DFT results

According to PBEsol, B2 PdMg has a ΔEf of -0.7 eV per atom.